Calculated properties

compound & space group & system & method & remark & electron effective mass [electron masses] \\
\hline
orthorhombic LiSbS$_2$ & Pnma & under 3 GPa & PBEsol & - & 0.33 \\
trigonal Cs$_3$Pr(PO$_4$)$_2$ & P-3m1 & - & r2SCAN & - & 0.77 \\
trigonal LiTl$_3$Cr$_2$Cl$_9$ & P-3m1 & - & r2SCAN+U & - & 0.96 \\
rhombohedral Cs$_4$LaCe$_3$S$_8$ & R-3m & - & r2SCAN+rVV10 & - & 0.72 \\
Na3I2Br & I4/mmm & - & r2SCAN+rVV10 & - & 0.31 \\
tetragonal ZrSi$_3$C$_4$ & P-4m2 & - & LDA & - & 0.49 \\
Cd3Hg2Te5 & R3m & - & r2SCAN & doubtful: the gap is so narrow that the bands may be inverted & 0.03 \\
ErBi2O4I & P4/mmm & - & r2SCAN & - & 0.24 \\
BaPdTeO6 & P312 & - & r2SCAN & - & 2.10 \\
KMn3FeO8 & Cm & - & r2SCAN+U & - & 4.90 \\
triclinic C$_{13}$H$_{13}$NO & P-1 & - & r2SCAN+rVV10 & - & 3.20 \\
triclinic C$_3$H$_9$IN$_6$O & P-1 & - & r2SCAN+rVV10 & - & 6.60 \\